First-principles data

| Compound | Symmetry | Functional | Remark | Result |
|---|---|---|---|---|
| tetragonal HfNb2C3 | P4/nmm | r2SCAN | - | bulk modulus B0 288 GPa |
| rhombohedral V2AuN | R-3m | r2SCAN | The state that began with all its spins parallel has lost its moments, and lies 21 meV per spin above this order in r2SCAN, which is far less than parallel spins do in the model. So its spins don't follow the model, and none of these values can be relied on | AFM ordering temperature (TN) 281 K; T_ord (mean field) 407 K; Weiss constant θ -781 K; energy span of the magnon dispersion 243 meV; maximum magnon propagation speed 94 km/s |
| orthorhombic LaBS3 | Pna2_1 | r2SCAN | - | effective e33 along the optimum direction 0.32 C/m2; maximum longitudinal piezoelectric strain constant 5.9 pC/N; largest shear piezoelectric modulus d 10.5 pC/N; abs(dh) 2.6 pC/N; longitudinal piezoelectric g constant maximised over direction 51.1 mV m/N; max. thickness-mode k² 1.2 % |
| Sr2ScWO6 | R-3 | r2SCAN+U | - | in-plane (ab) hole effective mass 3.3 m₀; mh* (∥ c) 2.4 m₀ |